Computed values

At the DFT (r2SCAN) level, orthorhombic Au4Ba3Ge4 (space group Immm) shows an elastic stiffness constant C44 of 29.3 GPa and an elastic stiffness constant C55 of 26.1 GPa.

According to r2SCAN+rVV10, CdAs2 (space group I4122) has an elastic stiffness constant C11 of 54.3 GPa, an elastic stiffness constant C12 of 42.5 GPa, an elastic stiffness constant C13 of 37.4 GPa, an elastic stiffness constant C33 of 96.4 GPa, an elastic stiffness constant C44 of 35.2 GPa and an elastic stiffness constant C66 of 35.7 GPa.

According to DFT (r2SCAN), tetragonal Al2GaMg (space group P4/mmm) has an elastic stiffness constant C11 of 120 GPa, an elastic stiffness constant C12 of 49.7 GPa, an elastic stiffness constant C13 of 43.6 GPa, an elastic stiffness constant C33 of 101 GPa, an elastic stiffness constant C44 of 33.6 GPa and an elastic stiffness constant C66 of 35.8 GPa.

At the r2SCAN+rVV10 level, triclinic C6H8Cu2Mo3N6O10 (space group P-1) shows an elastic stiffness constant C24 of 0.0 GPa, an elastic stiffness constant C25 of 0.3 GPa, an elastic stiffness constant C26 of 9.3 GPa, an elastic stiffness constant C34 of -0.3 GPa, an elastic stiffness constant C35 of -6.7 GPa and an elastic stiffness constant C36 of 12.1 GPa.

According to r2SCAN+rVV10, monoclinic La4GeAs2Te (space group P2/m) has an elastic stiffness constant C44 of 52.7 GPa, an elastic stiffness constant C55 of 53.6 GPa, an elastic stiffness constant C66 of 39.7 GPa, an elastic stiffness constant C15 of -21.0 GPa, an elastic stiffness constant C25 of 20.5 GPa and an elastic stiffness constant C35 of -1.0 GPa.

At the r2SCAN+rVV10 level, triclinic C16H23N3O6 (space group P1) shows an elastic stiffness constant C24 of -1.1 GPa, an elastic stiffness constant C25 of 0.8 GPa, an elastic stiffness constant C26 of -0.3 GPa, an elastic stiffness constant C34 of -0.8 GPa, an elastic stiffness constant C35 of 3.7 GPa and an elastic stiffness constant C36 of 1.0 GPa.

At the DFT (r2SCAN) level, monoclinic RuYGeSi (space group P21/m) shows an elastic stiffness constant C46 of -4.5 GPa.

At the DFT (r2SCAN) level, CaLa6Y (space group P4/mmm) shows an elastic stiffness constant C11 of 38.5 GPa, an elastic stiffness constant C12 of 16.5 GPa, an elastic stiffness constant C13 of 16.5 GPa, an elastic stiffness constant C33 of 40.7 GPa, an elastic stiffness constant C44 of 24.6 GPa and an elastic stiffness constant C66 of 24.8 GPa.

At the r2SCAN+U level, Ca5FeSi6O18 (space group P-1) shows an elastic stiffness constant C45 of -0.6 GPa, an elastic stiffness constant C46 of 0.2 GPa and an elastic stiffness constant C56 of 1.2 GPa.

At the DFT (r2SCAN) level, K3Pt2O4 (space group Cmcm) shows an elastic stiffness constant C11 of 87.2 GPa, an elastic stiffness constant C12 of 21.2 GPa, an elastic stiffness constant C13 of 21.7 GPa, an elastic stiffness constant C22 of 64.2 GPa, an elastic stiffness constant C23 of 35.9 GPa and an elastic stiffness constant C33 of 88.7 GPa.

At the r2SCAN+rVV10 level, triclinic C26H16CuN4O4 (space group P-1) shows an elastic stiffness constant C24 of -1.1 GPa, an elastic stiffness constant C25 of -0.3 GPa, an elastic stiffness constant C26 of -29.7 GPa, an elastic stiffness constant C34 of 4.7 GPa, an elastic stiffness constant C35 of 18.4 GPa and an elastic stiffness constant C36 of 3.8 GPa.

According to DFT (r2SCAN), cubic Am2Ge2O7 (space group Fd-3m) has an elastic stiffness constant C11 of 329 GPa, an elastic stiffness constant C12 of 139 GPa and an elastic stiffness constant C44 of 108 GPa.

According to DFT (r2SCAN), monoclinic Y4GeTeS2 (space group P2/m) has an elastic stiffness constant C46 of 20.6 GPa.

According to r2SCAN+U, triclinic Sr2Fe2P3O12F2 (space group P-1) has an elastic stiffness constant C24 of 6.5 GPa, an elastic stiffness constant C25 of -3.5 GPa, an elastic stiffness constant C26 of -4.0 GPa, an elastic stiffness constant C34 of -1.1 GPa, an elastic stiffness constant C35 of -3.0 GPa and an elastic stiffness constant C36 of -0.4 GPa.

According to DFT (r2SCAN), monoclinic CoNbHfSi2 (space group C2/m) has an elastic stiffness constant C44 of 131 GPa, an elastic stiffness constant C55 of 121 GPa, an elastic stiffness constant C66 of 130 GPa, an elastic stiffness constant C15 of 8.2 GPa, an elastic stiffness constant C25 of -1.1 GPa and an elastic stiffness constant C35 of 8.3 GPa.

At the r2SCAN+U level, triclinic CoCaP2O7 (space group P-1) shows an elastic stiffness constant C44 of 45.6 GPa, an elastic stiffness constant C55 of 45.1 GPa, an elastic stiffness constant C66 of 61.8 GPa, an elastic stiffness constant C14 of -5.5 GPa, an elastic stiffness constant C15 of 2.5 GPa and an elastic stiffness constant C16 of -15.0 GPa.

At the r2SCAN and PBEsol+U level, trigonal Sn2MnLa6S14 (space group P3) shows an elastic stiffness constant C11 of 101 GPa, an elastic stiffness constant C12 of 36.5 GPa, an elastic stiffness constant C13 of 48.2 GPa, an elastic stiffness constant C33 of 70.0 GPa, an elastic stiffness constant C44 of 35.8 GPa and an elastic stiffness constant C14 of -2.9 GPa.

At the r2SCAN+U level, triclinic Mg3Mn3O10B2 (space group P1) shows an elastic stiffness constant C11 of 308 GPa, an elastic stiffness constant C12 of 66.3 GPa, an elastic stiffness constant C13 of 115 GPa, an elastic stiffness constant C22 of 261 GPa, an elastic stiffness constant C23 of 98.1 GPa and an elastic stiffness constant C33 of 330 GPa.

According to DFT (r2SCAN), tetragonal AlCu4 (space group I4/m) has an elastic stiffness constant C16 of -35.8 GPa.

According to r2SCAN+rVV10, orthorhombic CuGd2KSe4 (space group Cmcm) has an elastic stiffness constant C11 of 105 GPa, an elastic stiffness constant C12 of 31.9 GPa, an elastic stiffness constant C13 of 24.6 GPa, an elastic stiffness constant C22 of 71.0 GPa, an elastic stiffness constant C23 of 36.7 GPa and an elastic stiffness constant C33 of 90.2 GPa.

According to r2SCAN+rVV10, C14H12CuN4O4 (space group P21/c) has an elastic stiffness constant C11 of 63.2 GPa, an elastic stiffness constant C12 of 5.3 GPa, an elastic stiffness constant C13 of 38.5 GPa, an elastic stiffness constant C22 of 18.6 GPa, an elastic stiffness constant C23 of 8.5 GPa and an elastic stiffness constant C33 of 36.0 GPa.

At the DFT (r2SCAN) level, V3Mo2Cr2 (space group C2/m) shows an elastic stiffness constant C44 of 73.0 GPa, an elastic stiffness constant C55 of 86.2 GPa, an elastic stiffness constant C66 of 60.8 GPa, an elastic stiffness constant C15 of -35.3 GPa, an elastic stiffness constant C25 of 19.8 GPa and an elastic stiffness constant C35 of 30.0 GPa.

At the DFT (r2SCAN) level, monoclinic RhCoY3 (space group P21/m) shows an elastic stiffness constant C44 of 26.6 GPa, an elastic stiffness constant C55 of 21.8 GPa, an elastic stiffness constant C66 of 30.3 GPa, an elastic stiffness constant C15 of -2.8 GPa, an elastic stiffness constant C25 of 1.7 GPa and an elastic stiffness constant C35 of -3.7 GPa.

At the r2SCAN+rVV10 level, Ag2SiTe3 (space group Cc) shows an elastic stiffness constant C46 of -4.5 GPa.

At the DFT (r2SCAN) level, tetragonal ZnCu2Y3 (space group P4/mmm) shows an elastic stiffness constant C11 of 115 GPa, an elastic stiffness constant C12 of 50.3 GPa, an elastic stiffness constant C13 of 50.9 GPa, an elastic stiffness constant C33 of 111 GPa, an elastic stiffness constant C44 of 38.9 GPa and an elastic stiffness constant C66 of 40.9 GPa.

According to DFT (r2SCAN), Mg2(SO3)(SO4) (space group P-1) has an elastic stiffness constant C44 of 49.1 GPa, an elastic stiffness constant C55 of 41.3 GPa, an elastic stiffness constant C66 of 32.2 GPa, an elastic stiffness constant C14 of -10.1 GPa, an elastic stiffness constant C15 of 7.9 GPa and an elastic stiffness constant C16 of -21.3 GPa.

According to DFT (r2SCAN), tetragonal PdFeZr2 (space group P4/mmm) has an elastic stiffness constant C11 of 196 GPa, an elastic stiffness constant C12 of 90.1 GPa, an elastic stiffness constant C13 of 101 GPa, an elastic stiffness constant C33 of 203 GPa, an elastic stiffness constant C44 of 30.1 GPa and an elastic stiffness constant C66 of 28.2 GPa.

At the DFT (r2SCAN) level, orthorhombic AuMg4Ca (space group Pmma) shows an elastic stiffness constant C11 of 59.4 GPa, an elastic stiffness constant C12 of 37.4 GPa, an elastic stiffness constant C13 of 28.4 GPa, an elastic stiffness constant C22 of 57.7 GPa, an elastic stiffness constant C23 of 33.2 GPa and an elastic stiffness constant C33 of 68.6 GPa.

At the DFT (r2SCAN) level, triclinic Sr2CuSe3O9 (space group P-1) shows an elastic stiffness constant C44 of 28.3 GPa, an elastic stiffness constant C55 of 33.0 GPa, an elastic stiffness constant C66 of 28.2 GPa, an elastic stiffness constant C14 of -2.1 GPa, an elastic stiffness constant C15 of 4.9 GPa and an elastic stiffness constant C16 of 4.2 GPa.

At the r2SCAN+rVV10 level, triclinic C10H7F2N3O (space group P-1) shows an elastic stiffness constant C24 of 5.6 GPa, an elastic stiffness constant C25 of -0.4 GPa, an elastic stiffness constant C26 of -9.2 GPa, an elastic stiffness constant C34 of 2.0 GPa, an elastic stiffness constant C35 of 3.0 GPa and an elastic stiffness constant C36 of 1.0 GPa.

At the DFT (r2SCAN) level, Sr3CaO4 (space group Pm-3m) shows an elastic stiffness constant C11 of 192 GPa, an elastic stiffness constant C12 of 51.0 GPa and an elastic stiffness constant C44 of 59.4 GPa.

At the r2SCAN+rVV10 level, orthorhombic PBr5 (space group Pbcm) shows an elastic stiffness constant C11 of 18.8 GPa, an elastic stiffness constant C12 of 9.7 GPa, an elastic stiffness constant C13 of 6.0 GPa, an elastic stiffness constant C22 of 17.8 GPa, an elastic stiffness constant C23 of 9.8 GPa and an elastic stiffness constant C33 of 11.8 GPa.